Calculated properties

When BaGa2GeS6 [P1] (at 300 K) is calculated with r²SCAN, the cubic force at classical thermal amplitudes (% of harmonic) is 17, the 4ph percentage of the scattering rate of heat-carrying modes is 14 and the wave-like tunneling share of κ<sub>L</sub> in percent is 14.
When Mg2AlCr3S8 [R-3m] (at 300 K) is calculated with r²SCAN, the cubic force at classical thermal amplitudes (% of harmonic) is 16, the 4ph percentage of the scattering rate of heat-carrying modes is 4 and the wave-like tunneling share of κ<sub>L</sub> in percent is 2.
When FeCrTeO6 [P42nm] (at 300 K) is calculated with r2SCAN+U, the cubic force at classical thermal amplitudes (% of harmonic) is 13, the 4ph percentage of the scattering rate of heat-carrying modes is 3 and the wave-like tunneling share of κ<sub>L</sub> in percent is 1.
We ran r2SCAN+U on tetragonal ReCr<sub>2</sub>O<sub>6</sub> [P4<sub>2</sub>/mnm, no. 136] (at 300 kelvin) and found that its cubic force at classical thermal amplitudes (% of harmonic) is 13, its 4ph percentage of the scattering rate of heat-carrying modes is 2 and its wave-like tunneling share of κ<sub>L</sub> in percent is 1.
We ran r2SCAN+U on monoclinic V<sub>2</sub>Al<sub>2</sub>O<sub>7</sub> [C2/c, no. 15] (at 300 kelvin) and found that its cubic force at classical thermal amplitudes (% of harmonic) is 14, its 4ph percentage of the scattering rate of heat-carrying modes is 10 and its wave-like tunneling share of κ<sub>L</sub> in percent is 19.
We ran r2SCAN+U on FeIn(AsO4)2 [I-4m2] (at 600 K) and found that its cubic force at classical thermal amplitudes (% of harmonic) is 20, its 4ph percentage of the scattering rate of heat-carrying modes is 18 and its wave-like tunneling share of κ<sub>L</sub> in percent is 38.
When tetragonal In<sub>5</sub>CuSe<sub>4</sub>S<sub>4</sub> [P-42m, no. 111] (at 600 kelvin) is calculated with r2SCAN+rVV10, the cubic force at classical thermal amplitudes (% of harmonic) is 29, the 4ph percentage of the scattering rate of heat-carrying modes is 29 and the wave-like tunneling share of κ<sub>L</sub> in percent is 10.
When pyrite-type PdN<sub>2</sub> (at 600 kelvin) is calculated with r²SCAN, the cubic force at classical thermal amplitudes (% of harmonic) is 28, the 4ph percentage of the scattering rate of heat-carrying modes is 20 and the wave-like tunneling share of κ<sub>L</sub> in percent is 6.
We ran r²SCAN on orthorhombic PbO<sub>2</sub> [Pnma, no. 62] (at 300 kelvin) and found that its cubic force at classical thermal amplitudes (% of harmonic) is 16, its 4ph percentage of the scattering rate of heat-carrying modes is 5 and its wave-like tunneling share of κ<sub>L</sub> in percent is 8.
When tetragonal Mg<sub>30</sub>CuCaO<sub>32</sub> [P4/mmm, no. 123] (at 300 kelvin) is calculated with r²SCAN, the cubic force at classical thermal amplitudes (% of harmonic) is 12 and the 4ph percentage of the scattering rate of heat-carrying modes is 4.
We ran r²SCAN on orthorhombic RuB<sub>2</sub> [Pmmn, no. 59] (at 600 kelvin) and found that its cubic force at classical thermal amplitudes (% of harmonic) is 19, its 4ph percentage of the scattering rate of heat-carrying modes is 10 and its wave-like tunneling share of κ<sub>L</sub> in percent is 1.
When AlSnSbO6 [P-31c] (at 600 K) is calculated with r²SCAN, the cubic force at classical thermal amplitudes (% of harmonic) is 17, the 4ph percentage of the scattering rate of heat-carrying modes is 4 and the wave-like tunneling share of κ<sub>L</sub> in percent is 6.